DFT results

bixbyite indium oxide [No. 206], C_O–Mo_In by PBE0 (remark: C_O–Mo_In(+6) has rearranged away from the named sites; C_O–Mo_In(+6) may not be converged; the host may rearrange around C_O–Mo_In(+6); the host may rearrange around C_O(+4); a level of C_O–Mo_In may be missing) -> E_bind (energy released on pairing) for (C_O-Mo_In)[6+] formed from C_O[4+] + Mo_In[2+] -2.59 eV
baddeleyite (zirconia), Si_Zr–Y_Zr by DFT-HSE06 (remark: some electrons of Si_Zr–Y_Zr(-3) may be the host's own; some electrons of Si_Zr(-2) may be the host's own) -> E_bind (energy released on pairing) for (Si_Zr-Y_Zr)[3-] formed from Si_Zr[2-] + Y_Zr[1-] -0.13 eV